## monoclinic PuNaRb2O4 [P2/m]
DFT (r2SCAN) results
net magnetic moment: 0.00 μB per atom